When amorphous Si53B47 at 2.150 g/cm³ is calculated with r2SCAN+rVV10 (remark: a learned potential made the glass), the E is 138.946 GPa, the mean coordination is 4.777, the average bond distance is 2.062 Å, the formation energy E_f is 0.317 eV per atom and the pressure (p) is -4.653 GPa.